At the r²SCAN+rVV10 level, Cs2Cd3Te4 (space group Ibam) shows a cell volume V (36 atoms) of 1365 Å³.
At the SevenNet-l3i5 (machine-learned potential) level, Ge2Si5 (space group C2/m) shows a cell volume V (28 atoms) of 596.4 Å³.
At the r²SCAN level, La8RuIrPt2 (space group P2/m) shows a cell volume V (Z = 1) of 397.0 Å³.
According to MACE-MPA-0 (machine-learned potential), Ga$_2$NP$_3$Sc$_2$ (space group I4/mmm, no. 139) has a cell volume V of 263.6 Å³ and a number of formula units Z of 2.
At the r²SCAN level, BeSeTe$_3$Zn$_3$ (space group Pmm2, no. 25) shows a cell volume V (8 atoms) of 203.8 Å³.
At the r²SCAN level, As$_4$Ba$_2$PdPt$_3$ (space group P$\bar{4}$m2, no. 115) shows a cell volume V (Z = 1) of 210.5 Å³.
According to LDA, As$_3$GaIn$_3$N (space group Pm, no. 6) has a cell volume V of 181.4 Å³ and a number of atoms in the cell of 8.
According to HSE06, Ag$_2$S (space group Cmcm, no. 63) (remark: doubtful: it relaxed to a cell whose proportions differ from the given one's by over 8%) has a cell volume V (12 atoms) of 269.2 Å³.
At the r²SCAN level, L12 NbRu$_3$ shows a cell volume V (Z = 1) of 58.03 Å³.
At the MACE-MPA-0 (machine-learned potential) level, AgCu2 (space group Cmcm) shows a cell volume V (12 atoms) of 169.8 Å³.
At the r²SCAN level, Cm$_6$NiSb$_2$ (space group Immm, no. 71) shows a cell volume V of 1009 Å³, a number of atoms in the cell of 36 and a volume per atom of 28.02 Å³.
According to r²SCAN+rVV10, LiTlHPO3 (space group C2) has a cell volume V of 377.7 Å³ and a number of formula units Z of 4.
At the rigid-ion Morse (force field) level, NiO (space group Fm-3m) (remark: not the ground state) shows a cell volume V (8 atoms) of 73.54 Å³.
At the B3LYP level, Br$_2$Cd$_2$Cl$_4$CsK (space group I4/mmm, no. 139) shows a cell volume V of 641.2 Å³, a number of formula units Z of 2 and a volume per atom of 32.06 Å³.
According to r²SCAN, HfSn$_3$ (space group Pmma, no. 51) has a cell volume V of 197.0 Å³ and a number of formula units Z of 2.
At the r²SCAN level, AuGa (space group Cmcm) shows a cell volume V (Z = 4) of 148.6 Å³.
At the PBE level, Hf$_3$N$_4$Ti (space group Pmm2, no. 25) shows a cell volume V of 89.75 Å³ and a number of formula units Z of 1.
According to CHGNet 0.3.0 (machine-learned potential), LiTiO2 (space group P4/mmm) has a cell volume V of 35.29 Å³ and a number of formula units Z of 1.
At the r²SCAN level, Pb$_4$SSe$_3$ (space group C2/m, no. 12) shows a cell volume V of 460.1 Å³ and a number of formula units Z of 2.
According to r²SCAN, HgPPd$_5$ (space group P4/mmm, no. 123) has a cell volume V (Z = 1) of 109.6 Å³.
At the r²SCAN+rVV10 level, InN (space group P42/mnm) shows a cell volume V of 129.3 Å³ and a number of formula units Z of 4.
At the PBEsol level, In$_3$O$_6$Sc (space group R3, no. 146) shows a cell volume V (hexagonal axes, 30 atoms) of 375.0 Å³.
At the r²SCAN level, Cs2NaZnF6 (space group Fm-3m) shows a cell volume V (Z = 4) of 658.5 Å³ and a volume per atom of 16.46 Å³.
At the optPBE-vdW level, MgCu2O3 (space group Pmmn) shows a cell volume V of 125.0 Å³ and a number of formula units Z of 2.